orthorhombic Al2BiSbO8 [No. 71]; SevenNet-l3i5 (machine-learned potential); cell volume 265.7 Å³; number of formula units Z 2; volume per atom 11.07 Å³